DFT results

PBE+U gives CsGaMnO₄ (Imm2) a unit cell volume (28 atoms) of 540.1 Å³ and a volume per atom of 19.29 Å³.
r2SCAN+rVV10 gives OsSb₂Te (P1̄) a volume of the unit cell of 405.4 Å³, a number of atoms in the cell of 16 and a volume per atom of 25.34 Å³.
PBEsol predicts that V₄SiC₂ (Cmcm) has a conventional cell volume (28 atoms) of 298.8 Å³.
LDA gives Ag₃Cu₃In₂ (Pmm2) a unit cell volume (Z = 1) of 121.6 Å³.